Simulation summary

tetragonal Hf2ON2 (I4/mmm) was studied in r²SCAN, where its Hf–O nearest-neighbor distance equals 1.94 Å and its Hf–N nearest-neighbor distance equals 2.14 Å.
Within r²SCAN, Ta4VB6 (Cmmm) is found to have a B–B nearest-neighbor distance of 1.70 Å, a Ta–B nearest-neighbor distance of 2.33 Å and a V–B nearest-neighbor distance of 2.41 Å.